HSE06 + SOC predicts that BiSb3Te6 [#166] has a Seebeck coefficient S of the undoped material at 300 K of 39 μV K⁻¹, a Seebeck coefficient S of the undoped material at 600 K of 48 μV K⁻¹ and a Seebeck coefficient S of the undoped material at 900 K of 38 μV K⁻¹.
r²SCAN + SOC predicts that La2O2Se [#194] has a valence-band spin-splitting energy of 0.00 meV, a valence-band spin-splitting coefficient α of 0.00 eV Å, a spin-splitting energy ΔE (CB) of 0.00 meV and a spin-splitting parameter α of the conduction band of 0.00 eV Å.
r²SCAN and r²SCAN+rVV10 gives Sr3Ca5Te8 [R-3m] a static k value of 11.0.
r2SCAN meta-GGA gives Y4SiPS2 [#10] an unscreened free-electron (Drude) plasma energy of 3.90 eV, a lowest bare plasma energy over all polarisations of 3.82 eV, an energy of the lowest plasmon mode of 16.76 eV, a solar energy absorption of an opaque layer of 63 %, a daylight transmittance of a 10 nm film of 50 % and a width of the photon-energy range with hyperbolic dispersion of 0.00 eV.
r²SCAN+rVV10 gives K2NaIn3I6 [#12] a computed E_g^dir (with SOC) of 2.56 eV.
r²SCAN+rVV10 predicts that NaHoSe2 [#166] (T = 600 K) has a median heat-carrier speed in the least thermally conductive direction of 1.1 km/s and a median phonon lifetime (heat-carrying modes, minimum-κ direction) of 5.6 ps.
r2SCAN meta-GGA predicts that RbCdClF2 [#99] has an average electron effective mass of 0.46 m_e.
r²SCAN with HSE06 band edges predicts that Y on the Al site in yttrium aluminium monoclinic (Y4Al2O9) (crystallographic site 4e, x/a = 0.35, y/b = 0.68, z/c = 0.89) has a zero-phonon transition energy for electron capture by the q = +1 defect of 4.75 eV, a d_FC (electron capture, initial charge state +1) of 1.61 eV, an avg. phonon energy (e⁻ capture at q = +1) of 57 meV, a lower bound to the Huang-Rhys S factor for electron capture at a centre in charge state +1 of 28.4, a classical barrier for electron capture by multiphonon emission at a center of charge +1 of 1.52 eV and a free-to-bound emission peak (radiative electron capture, initial q = +1) of 3.13 eV.